Formula, Symmetry, Method, Remark, Bulk over shear modulus, Longitudinal sound speed [km/s], Transverse sound speed [km/s], Mean sound speed [km/s], Debye temperature [K], Minimum lattice thermal conductivity [W/(m K)]
C2H4Li2N2O6S, "P21/c, monoclinic", r2SCAN+rVV10, -, 2.37, 5.53, 2.87, 3.22, 454, 1.4
Sr2PdCu3Ge4, "P-4m2, tetragonal", r²SCAN, "metallic, and in good metals electrons carry most of the heat", 2.27, 4.38, 2.31, 2.58, 289, 0.71